scandium lutetium aluminum oxide (ScLuAl2O6) in P21/c by r²SCAN => unit-cell volume 222.3 Å³, number of formula units Z 2
cesium mercury manganese chloride (Cs3Hg2MnCl9) in R-3m by r²SCAN+rVV10 => unit-cell volume (hexagonal axes, Z = 3) 1318 Å³, volume per atom 29.30 Å³
strontium gold antimonide (Sr2AuSb) in P4/mmm by TPSS => unit-cell volume 123.0 Å³, number of formula units Z 1, volume per atom 30.75 Å³
magnesium indium oxide (Mg3In2O6) in C2/m by r²SCAN => unit-cell volume (22 atoms) 248.8 Å³
copper indium aluminum oxide (Cu3In2AlO6) in C2/m by GGA-PBEsol => unit-cell volume 295.0 Å³, number of formula units Z 2, volume per atom 12.29 Å³
intermetallic La2Zn3Al6 in P-62m by r²SCAN => unit-cell volume 222.1 Å³, number of formula units Z 1
Sc2Zr2RhIn in P4/mmm by r²SCAN => unit-cell volume 247.3 Å³, number of formula units Z 2
Ga2Al2NAs3 in P-4m2 by GGA-PBEsol => unit-cell volume 155.7 Å³, number of atoms in the cell 8